B4 Ca1 Ru1 (space group Pbam)
functional: DFT (r2SCAN)
optical reflectivity R at 450 nm: 40 %
optical reflectivity R at 550 nm: 43 %
optical reflectivity R at 633 nm: 44 %
optical reflectivity R at 650 nm: 44 %

Al2 Au6 Zr1 (space group P-3m1)
functional: DFT (r2SCAN)
optical reflectivity R at 450 nm: 51 %
optical reflectivity R at 550 nm: 52 %
optical reflectivity R at 633 nm: 54 %
optical reflectivity R at 650 nm: 56 %

Sc5Sn3S (space group P63/mcm)
functional: DFT (r2SCAN)
optical reflectivity R at 450 nm: 45 %
optical reflectivity R at 550 nm: 51 %
optical reflectivity R at 633 nm: 50 %
optical reflectivity R at 650 nm: 51 %

ordered Ag2Te0.5Se0.5 (space group C2/c)
functional: DFT (r2SCAN)
optical reflectivity R at 450 nm: 40 %
optical reflectivity R at 550 nm: 38 %
optical reflectivity R at 633 nm: 37 %
optical reflectivity R at 650 nm: 37 %

Ni1 Pt1 Sc1 Zr1 (space group F-43m)
functional: DFT (r2SCAN)
optical reflectivity R at 450 nm: 36 %
optical reflectivity R at 550 nm: 40 %
optical reflectivity R at 633 nm: 48 %
optical reflectivity R at 650 nm: 49 %

K2Zn2BiAs (space group P-6m2)
functional: r2SCAN+rVV10
optical reflectivity R at 450 nm: 37 %
optical reflectivity R at 550 nm: 37 %
optical reflectivity R at 633 nm: 30 %
optical reflectivity R at 650 nm: 29 %

Sr2Pt2Ga (space group Immm)
functional: DFT (r2SCAN)
optical reflectivity R at 450 nm: 43 %
optical reflectivity R at 550 nm: 51 %
optical reflectivity R at 633 nm: 51 %
optical reflectivity R at 650 nm: 52 %

Pd1 Rh1 Zn2 (space group P4/mmm)
functional: DFT (r2SCAN)
optical reflectivity R at 450 nm: 48 %
optical reflectivity R at 550 nm: 56 %
optical reflectivity R at 633 nm: 57 %
optical reflectivity R at 650 nm: 58 %

Ag6 P5 Sr2 (space group I4/mmm)
functional: DFT (r2SCAN)
optical reflectivity R at 450 nm: 37 %
optical reflectivity R at 550 nm: 35 %
optical reflectivity R at 633 nm: 32 %
optical reflectivity R at 650 nm: 32 %

Ga2 La4 Sn5 (space group P2/m)
functional: DFT (r2SCAN)
optical reflectivity R at 450 nm: 49 %
optical reflectivity R at 550 nm: 51 %
optical reflectivity R at 633 nm: 52 %
optical reflectivity R at 650 nm: 52 %

Hf1 Rh6 Sb1 (space group P4/mmm)
functional: DFT (r2SCAN)
optical reflectivity R at 450 nm: 59 %
optical reflectivity R at 550 nm: 65 %
optical reflectivity R at 633 nm: 64 %
optical reflectivity R at 650 nm: 64 %

Cu1 Si4 Zr2 (space group Cmcm)
functional: DFT (r2SCAN)
optical reflectivity R at 450 nm: 53 %
optical reflectivity R at 550 nm: 52 %
optical reflectivity R at 633 nm: 52 %
optical reflectivity R at 650 nm: 52 %

YIrSi (space group Pnma)
functional: DFT (r2SCAN)
optical reflectivity R at 450 nm: 41 %
optical reflectivity R at 550 nm: 41 %
optical reflectivity R at 633 nm: 41 %
optical reflectivity R at 650 nm: 41 %

Mo4 Nb1 (space group C2/m)
functional: DFT (r2SCAN)
optical reflectivity R at 450 nm: 60 %
optical reflectivity R at 550 nm: 60 %
optical reflectivity R at 633 nm: 60 %
optical reflectivity R at 650 nm: 60 %

Al1 V7 (space group Cmmm)
functional: DFT (r2SCAN)
optical reflectivity R at 450 nm: 53 %
optical reflectivity R at 550 nm: 53 %
optical reflectivity R at 633 nm: 57 %
optical reflectivity R at 650 nm: 58 %

Ca2 Ga2 Rh5 Sn1 (space group P4/mbm)
functional: DFT (r2SCAN)
optical reflectivity R at 450 nm: 45 %
optical reflectivity R at 550 nm: 53 %
optical reflectivity R at 633 nm: 57 %
optical reflectivity R at 650 nm: 57 %